Simulation summary

beta-trilithium phosphate in Pmn21, neutral phosphorus vacancy, P-rich by r2SCAN -> unrelaxed defect formation energy 18.09 eV, change in total magnetic moment 1 μ_B